Simulation summary

U2CuP3S (P4/nmm); r2SCAN; calculated bandgap 0.00 eV
monoclinic O3 Tl1 V1 (Cm, #8); HSE06; calculated bandgap 2.06 eV